Calculated properties

| Crystal | Space group | Case | Method | Result |
|---|---|---|---|---|
| Rh2VSn | I4/mmm | - | r²SCAN | shear modulus 82.4 GPa; Young's modulus 216 GPa; Poisson ratio 0.31; density 10.2 g/cm³; hydrostatic bulk modulus 189 GPa; universal anisotropy index 1.2 |
| LuNi$_4$P$_2$ | P4$_2$/mnm | - | r²SCAN | net moment 0.00 μB/atom |
| Cu$_3$O$_6$Pt | R3 | at a temperature of 600 K | r²SCAN | frequency below which heat is carried in 100 nm grains (50%) 83 cm-1; frequency below which heat is carried in 100 nm grains (90%) 208 cm-1 |
| RbYTiS4 | P21/m | - | r2SCAN+rVV10 | energy above hull 40 meV/atom; cohesive energy 5.06 eV/atom; density 3.13 g/cm³ |